DFT results

compound	space group	case	theory	remark	result
CaAl₂Sb₂O₇	R3̄	temperature: 900, bands: hse06, carriers: electrons, doping: 19	perturbation theory (r²SCAN)	-	clamped-ion permittivity ε_∞ used for AMSET transport calculations 3.5
ZnP	Pbca	p-type transport	r²SCAN+SOC	The undoped crystal's own electrons and holes change the coefficient by 10 μV/K or more up to 10¹⁸ per cm³ at 900 K, and the second set's often at heavier doping and lower temperature too. Those values hang on the gap, and on giving electrons and holes the same relaxation time. r2SCAN usually makes a gap too narrow. HSE06 gives these bands a gap of 1.41 eV	highest power factor normalised by the relaxation time at room temperature 6.9 ×10¹⁰ W/(m K² s); highest power factor normalised by the relaxation time at 600 K 17 ×10¹⁰ W/(m K² s); highest power factor normalised by the relaxation time at 900 K 30 ×10¹⁰ W/(m K² s)
BaZn3V2O8(OH)2	R-3m	-	DFT-r2SCAN	-	elastic tensor component C11 152 GPa; elastic tensor component C12 73.5 GPa; elastic tensor component C13 67.4 GPa; elastic tensor component C33 197 GPa; elastic tensor component C44 30.9 GPa; elastic tensor component C14 2.6 GPa
BaRh₃In₂	P6/mmm	-	DFT-r2SCAN	-	optical absorption per unit volume of a small spherical particle in water between 400 and 700 nm 25 μm²/μm³; optical absorption per unit volume of a small spherical particle in water between 700 and 1350 nm 6.9 μm²/μm³
RbNaCN2	P2/c	-	DFT-r2SCAN	-	effective hole mass along a direction tilted 8° from the normal to the b–c plane 2.0 m_e; effective mass of holes in the b direction 2.4 m_e; effective mass of holes at 8° to the c-axis 11 m_e
Ho₂Si₄CN₆	P2₁/c	C_N, site 4e at 0.46 0.71 0.99	r²SCAN with HSE06 band edges	-	number of unpaired spins in charge state +1 0.00; number of unpaired spins in charge state 0 1; number of unpaired spins in charge state -1 0.00
TlSmTe₂	R3̄m	at 300 K	r²SCAN+rVV10	-	phonon thermal conductivity (κ_ph) 1.3 W m⁻¹ K⁻¹; κ_lat without phonon-isotope scattering 1.3 W m⁻¹ K⁻¹; phonon thermal conductivity for a grain size of 100 nm 0.97 W m⁻¹ K⁻¹; lattice thermal diffusivity 1.1 mm²/s; isochoric heat capacity per unit volume 1.16 MJ/(m³ K); specific-heat-weighted anharmonic phonon linewidth in percent of frequency 3.4
Hf2Rh	P-3m1	-	DFT-r2SCAN	-	volume 18 Å³/atom